Calculated properties

r²SCAN gives monoclinic InGaAl6As6BiSb (space group Cm, #8) a unit-cell volume of 811.8 Å³ and a number of formula units Z of 2.
r²SCAN predicts that orthorhombic Fe2Rh5Ge (space group Pbam, #55) has a cell volume of 217.8 Å³ and a number of formula units Z of 2.